Within DFT-PBEsol, Mn3Al in Pm-3m (remark: other calculations of this phase find no net moment) is found to have a magnetic moment per formula unit of 4.53 μB.

CoNi3In2 in Cm was studied in DFT-HSE06 (remark: another spin order may be lower), where its magnetic moment per formula unit equals 3.15 μB.

Ti2TaCuCd in I4mm was studied in DFT-r2SCAN, where its magnetic moment per formula unit equals 0.00 μB.

ReFe2Si3 in Cmmm was studied in vdW-DF2 (remark: another spin order may be lower), where its magnetic moment per formula unit equals 3.44 μB.